AM05 predicts that Cu₃Ni₂Mg (P6/mmm, No. 191) has a formation energy from the elements of 0.0 eV per atom. r2SCAN gives ZnZr₄C₂S (P6̄m2, No. 187) a V/N of 16 Å^3/atom. r2SCAN gives Ga₃InP₃Sb (R3m, No. 160) (-0.5% biaxial strain in the (0001) plane) a lowest optical phonon frequency at Γ (imaginary shown as negative) of 45.55 cm-1. r2SCAN gives CdAu₆Y₂ (I4/mmm, No. 139) (wavelength: 633, thickness: 10) a yellowness (b*) of 9, a CIE 1976 a,b chroma of 9, a flat-surface absorptance averaged over the solar spectrum of 35 %, a luminous transmittance in daylight (10 nm film) of 32 %, a spectral bandwidth of optical hyperbolicity of 0.00 eV and a polarization contrast in reflectance at 633 nm of 16 points. derived from r2SCAN and from the RPA on formation and cohesion (on r2SCAN's orbitals) gives D019 InTi₃ a −ΔHf/V from the RPA of 1.54 kJ/cm³. r2SCAN gives Sr2ZnF6 (P21/c) a K/μ of 1.94, a longitudinal wave velocity of 4.11 km s⁻¹, a shear wave velocity of 2.27 km s⁻¹, a mean sound speed of 2.53 km s⁻¹, a Debye temp. of 307 K and a minimum lattice contribution to the thermal conductivity of 0.80 W/m-K. r2SCAN predicts that the (101) surface of potassium barium phosphate (KBaPO₄) (Pnma, No. 62) (2 O termination above K) has an occupied surface-state energy relative to the VBM of 0.77 eV, an offset of the empty surface band minimum below the bulk CBM of 1.36 eV and a direction-averaged surface stress (tensile positive) of 0.2 N/m. r2SCAN+rVV10 gives Pd₂LaSrSb₂ (P6₃/mmc, No. 194) an unscreened Drude plasma energy of 3.39 eV, a lowest bare plasma energy over all polarisations of 0.62 eV, a position of the lowest plasmon resonance of 11.89 eV, a solar absorptance at zero transmittance of 55 %, a luminous transmittance T_lum for a 10 nm thin film of 36 % and a hyperbolic window width of 0.25 eV.